At the r2SCAN level, MgPdIn4 (I4/mcm) shows a modulus of elasticity in shear of 23.3 GPa, a Young's modulus of elasticity of 62.2 GPa, a ν of 0.34, a volumetric mass density of 7.34 g/cm^3, a bulk modulus −V(∂P/∂V) of 63.9 GPa and a universal anisotropy factor AU of 0.09. At the r2SCAN level, FeNiSbAs (Pmn21) shows a modulus of elasticity in shear of 59 GPa and a Young's modulus of elasticity of 150 GPa. According to r2SCAN, Y2AuGa8 (P4/mmm) has a modulus of elasticity in shear of 32.4 GPa, a Young's modulus of elasticity of 85.3 GPa, a ν of 0.32, a volumetric mass density of 7.34 g/cm^3, a bulk modulus −V(∂P/∂V) of 76.9 GPa and a universal anisotropy factor AU of 0.24. At the r2SCAN+rVV10 level, ordered Hg0.5Zn0.5S (R3m) shows a modulus of elasticity in shear of 21 GPa and a Young's modulus of elasticity of 57 GPa. According to r2SCAN, V6MnNi (Pm-3) has a modulus of elasticity in shear of 102 GPa, a Young's modulus of elasticity of 257 GPa, a ν of 0.26, a volumetric mass density of 6.87 g/cm^3, a bulk modulus −V(∂P/∂V) of 181 GPa and a universal anisotropy factor AU of 0.18. According to r2SCAN, Lu7Ni2Te2 (Imm2) has a modulus of elasticity in shear of 36.7 GPa, a Young's modulus of elasticity of 93.5 GPa, a ν of 0.27, a volumetric mass density of 9.91 g/cm^3, a bulk modulus −V(∂P/∂V) of 68.5 GPa and a universal anisotropy factor AU of 0.21. According to r2SCAN+U, monoclinic FePO4 has a modulus of elasticity in shear of 31 GPa and a Young's modulus of elasticity of 79 GPa. According to r2SCAN+U, Cu5FeSc6O13 (P-6m2) has a modulus of elasticity in shear of 48 GPa and a Young's modulus of elasticity of 132 GPa. According to r2SCAN+rVV10, K2US3 (C2/m) has a modulus of elasticity in shear of 22.9 GPa, a Young's modulus of elasticity of 57.6 GPa, a ν of 0.26, a volumetric mass density of 4.19 g/cm^3, a bulk modulus −V(∂P/∂V) of 38.9 GPa and a universal anisotropy factor AU of 0.60. At the r2SCAN level, YCu4Ga (Cmmm) shows a modulus of elasticity in shear of 54.2 GPa, a Young's modulus of elasticity of 141 GPa, a ν of 0.30, a volumetric mass density of 7.63 g/cm^3, a bulk modulus −V(∂P/∂V) of 120 GPa and a universal anisotropy factor AU of 0.05. According to r2SCAN, Ni2PtSi4 (R-3m) has a modulus of elasticity in shear of 74.0 GPa, a Young's modulus of elasticity of 195 GPa, a ν of 0.32, a volumetric mass density of 7.43 g/cm^3, a bulk modulus −V(∂P/∂V) of 180 GPa and a universal anisotropy factor AU of 1.2. At the r2SCAN level, SrPd2As2 (I4/mmm) shows a modulus of elasticity in shear of 24.1 GPa, a Young's modulus of elasticity of 65.7 GPa, a ν of 0.36, a volumetric mass density of 7.15 g/cm^3, a bulk modulus −V(∂P/∂V) of 78.6 GPa and a universal anisotropy factor AU of 1.7. According to r2SCAN, Sc3Hf6Co8 (P2/m) has a modulus of elasticity in shear of 72 GPa and a Young's modulus of elasticity of 183 GPa. At the r2SCAN level, Ni8Pt2Si (C2/m) shows a modulus of elasticity in shear of 81.1 GPa, a Young's modulus of elasticity of 218 GPa, a ν of 0.34, a volumetric mass density of 11.7 g/cm^3, a bulk modulus −V(∂P/∂V) of 229 GPa and a universal anisotropy factor AU of 1.1. At the r2SCAN+rVV10 level, Nd2USe5 (Pnma) shows a modulus of elasticity in shear of 35.7 GPa, a Young's modulus of elasticity of 91.4 GPa, a ν of 0.28, a volumetric mass density of 7.48 g/cm^3, a bulk modulus −V(∂P/∂V) of 68.2 GPa and a universal anisotropy factor AU of 0.12. According to r2SCAN, Ti2Ru3Ge (Cmmm) has a modulus of elasticity in shear of 125 GPa, a Young's modulus of elasticity of 319 GPa, a ν of 0.28, a volumetric mass density of 9.29 g/cm^3, a bulk modulus −V(∂P/∂V) of 238 GPa and a universal anisotropy factor AU of 0.11.